Pd3CuAu4 (C2/m)
functional: r2SCAN
ε1 at 633 nm: -6.8
imaginary part of the relative permittivity at 633 nm: 16

Sc3MgAg4 (P4/mmm, No. 123)
functional: r2SCAN
ε1 at 633 nm: -3.4
imaginary part of the relative permittivity at 633 nm: 9.8

vulcanite CuTe (Pmmn)
functional: r2SCAN+rVV10
ε1 at 633 nm: -1.3
imaginary part of the relative permittivity at 633 nm: 2.5

Ca2Zn2Al (Immm, No. 71)
functional: r2SCAN
ε1 at 633 nm: -15
imaginary part of the relative permittivity at 633 nm: 17

SrMg3Ag2 (C2/m, No. 12)
functional: r2SCAN
ε1 at 633 nm: -16
imaginary part of the relative permittivity at 633 nm: 6.9

Fe3NiAl4 (P4/mmm, No. 123)
functional: r2SCAN
ε1 at 633 nm: -2.1
imaginary part of the relative permittivity at 633 nm: 21

Mo5Cr3 (Cmmm)
functional: r2SCAN
ε1 at 633 nm: 3.0
imaginary part of the relative permittivity at 633 nm: 34

Sr2Pd4AgGa3 (P-4m2, No. 115)
functional: r2SCAN
ε1 at 633 nm: -10
imaginary part of the relative permittivity at 633 nm: 10

Pt2ZrGa (P63/mmc, No. 194)
functional: r2SCAN
ε1 at 633 nm: 8.0
imaginary part of the relative permittivity at 633 nm: 10

LaMg2PtGe (I4mm, No. 107)
functional: r2SCAN
ε1 at 633 nm: -6.5
imaginary part of the relative permittivity at 633 nm: 26

Ca2IrPtN (P4/mmm, No. 123)
functional: r2SCAN
ε1 at 633 nm: -7.1
imaginary part of the relative permittivity at 633 nm: 13

Ag6GaAl (R-3)
functional: r2SCAN
ε1 at 633 nm: -19
imaginary part of the relative permittivity at 633 nm: 15